First-principles data

Al3CuEr2 (R-3m) was studied in DFT (LDA), where its conventional cell volume (hexagonal axes) equals 322.7 Å³, its number of atoms in the cell equals 18 and its volume per atom equals 17.93 Å³.
Within DFT (r2SCAN), ω-Zr is found to have a cell volume (3 atoms) of 69.42 Å³ and a volume per atom of 23.14 Å³.
Al4As3P (Pmm2) was studied in CHGNet 0.3.0 (machine-learned potential), where its unit cell volume equals 181.7 Å³, its number of formula units Z equals 1 and its volume per atom equals 22.71 Å³.
Within optB86b-vdW, CaGaSiSr (Amm2) is found to have a cell volume V of 214.3 Å³ and a number of atoms in the cell of 8.
Within hybrid DFT (HSE06), BiP2SeY4 (P2/m) is found to have a unit cell volume (8 atoms) of 199.8 Å³.
Within DFT (r2SCAN), Re3VZr2 (P6_3/mmc) is found to have a unit cell volume of 205.8 Å³ and a number of atoms in the cell of 12.
Within DFT (PBE), YNbPtZn (Pm) is found to have a cell volume V (4 atoms) of 78.18 Å³.
Within DFT (r2SCAN), Ge8NiY4 (Pmm2) is found to have a unit cell volume of 263.2 Å³, a number of atoms in the cell of 13 and a volume per atom of 20.25 Å³.
GeO2 (P1) was studied in hybrid DFT (HSE06), where its unit cell volume equals 238.3 Å³ and its number of atoms in the cell equals 12.
Within DFT (r2SCAN), TeO2 (P-421m) is found to have a volume of the conventional unit cell of 105.9 Å³ and a number of atoms in the cell of 6.
C2N3Nb3Zr2 (R3m) was studied in PET-OMat-S (machine-learned potential), where its volume of the conventional unit cell (hexagonal axes) equals 350.8 Å³, its number of formula units Z equals 3 and its volume per atom equals 11.69 Å³.
Within SevenNet-l3i5 (machine-learned potential), Y2BiTe (R-3m) is found to have a unit-cell volume (hexagonal axes) of 371.3 Å³, a number of atoms in the cell of 12 and a volume per atom of 30.94 Å³.
Within PET-OMat-S (machine-learned potential), Hg4Pb2SSe5 (P3m1) is found to have a volume of the unit cell (12 atoms) of 395.9 Å³ and a volume per atom of 32.99 Å³.
C4Ta5 (C2/m) was studied in DFT (r2SCAN), where its unit cell volume equals 217.8 Å³, its number of atoms in the cell equals 18 and its volume per atom equals 12.10 Å³.
Within DFT (PBEsol), YSe2 (P42/mnm) is found to have a unit cell volume (Z = 2) of 180.4 Å³.
Within r2SCAN+rVV10, BaLiP (P2_13) is found to have a volume of the conventional unit cell (12 atoms) of 313.7 Å³ and a volume per atom of 26.14 Å³.
Within DFT (r2SCAN), HNZr (F-43m) is found to have a unit cell volume (12 atoms) of 125.6 Å³ and a volume per atom of 10.47 Å³.
Within PET-OMat-S (machine-learned potential), O6TiV3 (R3) is found to have a unit cell volume (hexagonal axes) of 324.3 Å³ and a number of formula units Z of 3.
Ti3MoN2 (Imma) was studied in DFT (PBEsol), where its unit cell volume (24 atoms) equals 287.5 Å³.
Within r2SCAN+D3(BJ)-ATM, As4SiSnZn2 (I-4) is found to have a conventional cell volume of 368.6 Å³ and a number of formula units Z of 2.
AgCo2La2 (P4/mbm) was studied in DFT (r2SCAN), where its cell volume (10 atoms) equals 225.0 Å³.
Al3B4N (Cm) was studied in DFT (r2SCAN), where its unit cell volume (Z = 2) equals 153.1 Å³.
CoCrFeMnN4 (Pmma) was studied in DFT (r2SCAN), where its unit cell volume equals 891.5 Å³, its number of formula units Z equals 8 and its volume per atom equals 13.93 Å³.
SrCoSn2Ge (I4mm) was studied in r2SCAN+rVV10, where its conventional cell volume equals 220.8 Å³, its number of atoms in the cell equals 10 and its volume per atom equals 22.08 Å³.